HfZrCSe in P-3m1; r2SCAN; mean Bader charge on hafnium atoms: 1.83 e; mean Bader charge on zirconium atoms: 1.75 e; mean Bader charge on carbon atoms: -2.26 e; mean Bader charge on selenium atoms: -1.32 e